Simulation summary

Task: estimate the r2SCAN+rVV10 result for C$_{14}$H$_{10}$Br$_2$CoN$_2$S$_2$ (P2/c).
Answer: atomic volume 12.1 Å^3/atom

Task: estimate the PBEsol+DMFT result for the (100) surface of Pt4Ni3Ga (I4/mmm) (3.8 Å film).
Answer: largest long-lived d-shell local moment in the paramagnetic state 0.745 Bohr magnetons, largest instantaneous d-electron local moment 1.075 Bohr magnetons and quasi-particle mass in units of the bare band mass 2.331

Q: What does DFT-r2SCAN give for Rb2HgF6 (Fm-3m)?
A: The average electron effective mass is 3.60 m0.

Q: What does SCAN give for Co$_3$Al (Fm$\bar{3}$m)?
A: The atomic volume is 11.3 Å^3/atom.

Task: estimate the rev-vdW-DF2 result for an isolated sheet of WMoS$_3$Se (P2/m) (number of layers: 1).
Answer: calculated smallest direct gap 1.697 eV

Q: What does DFT-PBEsol give for Ti$_2$Nb (Cmcm)?
A: The formation energy per atom is 0.09 eV atom⁻¹.

Task: estimate the r2SCAN+rVV10 result for GeH$_2$At$_2$ (C2/m).
Answer: E$_{hull}$ 25 meV atom⁻¹, density 5.59 g/cm3 and E$_{form}$ (SOC) -0.025 eV atom⁻¹

Q: What does DFT-HSE06 give for wadsleyite (dimagnesium silicate) (Imma)?
A: The min. optical phonon freq. at Γ (imag. as negative) is 186.8 cm⁻¹.

Task: estimate the DFT-r2SCAN result for Sc3Rh4Bi (R-3m).
Answer: D(E$_F$) 0.45 per eV per atom

Task: estimate the DFT-r2SCAN result for SrVHTeO$_6$ (P2$_1$/c) (at T = 300 K).
Answer: third-order force as a percentage of the second-order force for classical thermal displacements 16

Task: estimate the r2SCAN+rVV10 result for a (100)-oriented surface of Cs$_2$ZnBr$_4$ (caesium tetrabromozincate) (Pnma) (Br termination above Cs, from the bulk band edges).
Answer: surface EA 1.60 eV

Task: estimate the r2SCAN+rVV10 result for a film of HfC (100) on ferroelectric orthorhombic HfO$_2$ (100).
Answer: minimum distance across the interface d$_{min}$ 2.09 Å and interface dipole -1.28 eV

Task: estimate the DFT-r2SCAN result for BaAg$_2$Sn$_2$ (C2/m).
Answer: calculated band gap with SOC 0.00 eV

Q: What does PBEsol+DMFT give for B19 VPt (uniaxially strained by +1.5% along [001])?
A: The largest long-lived d-shell local moment in the paramagnetic state is 0.505 Bohr magnetons, the largest instantaneous d-electron local moment is 1.974 Bohr magnetons and the quasi-particle mass in units of the bare band mass is 1.491.

Q: What does DFT-r2SCAN give for CoMn$_2$S$_4$ (C2/m)?
A: The number of 3d electrons per cobalt atom in filled states is 7.5, the normalized first moment of the occupied Co 3d projected density of states about E$_F$ is -2.49 eV, the number of 3d electrons per manganese atom in filled states is 5.3, the normalized first moment of the occupied Mn 3d projected density of states about E$_F$ is -3.53 eV, the number of 3p electrons per sulfur atom in filled states is 4.8 and the normalized first moment of the occupied S 3p projected density of states about E$_F$ is -3.86 eV.

Task: estimate the MACE-MPA-0+D3(BJ) (machine-learned potential) result for CuSiPS (R3m) (remark: without LO-TO splitting).
Answer: highest Γ-point phonon frequency 469 cm⁻¹